Simulation summary

## ilmenite-type calcium tin oxide, O self-interstitial
HSE06 results
remark: further charges may be stable
charge-state transition level (−2/0) referenced to the VBM: 3.42 eV
charge-state transition level (−2/0) under the CBM: 1.38 eV

## wurtzite-derived cadmium germanium nitride, O substitutional on N, site 4a at 0.05 0.59 0.34
HSE06 results
charge-state transition level (0/+1) referenced to the VBM: 2.25 eV
charge-state transition level (0/+1) under the CBM: 0.02 eV

## Sn2HgMgP4 in I-4, No. 82, Mg monovacancy
r2SCAN+rVV10 with HSE06 band edges results
remark: further charges may be stable
charge-state transition level (+1/+2) referenced to the VBM: 0.49 eV
charge-state transition level (+1/+2) under the CBM: 0.85 eV
charge-state transition level (−2/+1) referenced to the VBM: 0.68 eV
charge-state transition level (−2/+1) under the CBM: 0.67 eV

## cubic double perovskite strontium aluminum niobate, Nb monovacancy
HSE06 results
charge-state transition level (−5/−1) referenced to the VBM: 1.85 eV
charge-state transition level (−5/−1) under the CBM: 2.66 eV

## Cd3SiO5 (tricadmium silicate) in P4/nmm, No. 129, In substitutional on Cd, site 2c at 0.25 0.25 0.46
r2SCAN with HSE06 band edges results
remark: further charges may be stable
charge-state transition level (0/+1) referenced to the VBM: 2.50 eV
charge-state transition level (0/+1) under the CBM: 0.02 eV

## zinc blende cadmium selenide in F-43m, No. 216, Li substitutional on Cd
DD-RSH-CAM results
remark: further charges may be stable
charge-state transition level (−1/+1) referenced to the VBM: 0.42 eV
charge-state transition level (−1/+1) under the CBM: 1.60 eV

## ZnBr2 (zinc dibromide) in I41/acd, No. 142, Zn self-interstitial
DD-RSH-CAM results
remark: further charges may be stable
charge-state transition level (+1/+2) referenced to the VBM: 3.57 eV
charge-state transition level (+1/+2) under the CBM: 2.58 eV
charge-state transition level (0/+1) referenced to the VBM: 3.81 eV
charge-state transition level (0/+1) under the CBM: 2.35 eV

## Ba4SeS3 in Cmmm, No. 65, Se monovacancy
DD-RSH-CAM results
remark: further charges may be stable
charge-state transition level (+1/+2) referenced to the VBM: 2.26 eV
charge-state transition level (+1/+2) under the CBM: 1.46 eV
charge-state transition level (0/+1) referenced to the VBM: 3.41 eV
charge-state transition level (0/+1) under the CBM: 0.31 eV

## GaNa3K6Sb4 in P63/mmc, No. 194, Mg substitutional on Ga
r2SCAN+rVV10 with HSE06 band edges results
remark: further charges may be stable
charge-state transition level (−1/0) referenced to the VBM: 0.77 eV
charge-state transition level (−1/0) under the CBM: 0.61 eV

## HfS2 (hafnium disulphide) in R-3m, No. 166, Sc substitutional on Hf
r2SCAN+rVV10 with HSE06 band edges results
charge-state transition level (−1/0) referenced to the VBM: 0.03 eV

## In2TiO5 (indium titanate) in Pnma, No. 62, Ti self-interstitial
DD-RSH-CAM results
remark: further charges may be stable
charge-state transition level (+3/+4) referenced to the VBM: 3.51 eV
charge-state transition level (0/+1) referenced to the VBM: 4.51 eV
charge-state transition level (0/+1) under the CBM: 0.00 eV

## ZnGeAsP in Cc, Al on Ge's site
r2SCAN with HSE06 band edges results
charge-state transition level (−1/0) referenced to the VBM: 0.03 eV
charge-state transition level (−1/0) under the CBM: 1.58 eV